NaOH (caustic soda) (space group Pbcm) by r2SCAN meta-GGA => shortest O–H bond length 0.97 Å, shortest Na–O bond length 2.34 Å